Calculated properties

Formula & Symmetry & Theory & Result \\
\hline
Al2Te2BrI & P1, no. 1 & r2SCAN+D3(BJ) & volume of the conventional unit cell (6 atoms) 215.4 Å³ \\
YTi2N3 & I4/mmm & r²SCAN & volume of the unit cell (Z = 2) 135.4 Å³; volume per atom 11.28 Å³ \\